Calculated properties

W5Ru3 (Cmmm) by optB88-vdW -> energy of formation 0.1 eV per atom
Eu2RhTiO6 (C2/m) by r²SCAN -> energy of formation -2.8 eV per atom
Sn2CuNiCo (P3m1, trigonal) by PET-OMat-S (machine-learned potential) -> energy of formation -0.1 eV per atom
SnGeSi2O8 (Pm, monoclinic) by r²SCAN -> energy of formation -2.3 eV per atom
VCaTlS4 (P2_1/m, monoclinic) by r2SCAN+rVV10 -> energy of formation -1.3 eV per atom
KRb2Cs3As2 (P3m1, trigonal) by r2SCAN+rVV10 -> energy of formation -0.4 eV per atom
Zn3NiY4 (P4/mmm, tetragonal) by r²SCAN -> energy of formation -0.4 eV per atom
In2AuMg3 (P4/mmm, tetragonal) by r²SCAN -> energy of formation -0.3 eV per atom